Simulation summary

Crystal & Space group & Functional & Result \\
\hline
Co1 Mg1 & #129 & r2SCAN & total spin moment 1.8 μB per formula unit \\
C14H14Cl2FeN3O3 & #2 & r²SCAN+rVV10 & total magnetic moment per formula unit 0.00 μB \\
La2NiRh4P3 & P-4m2 & r2SCAN & total spin moment 0.70 μB per formula unit \\
Y5Ni2Bi & I4/mcm & r2SCAN & magnetic moment 0.00 μB/formula unit \\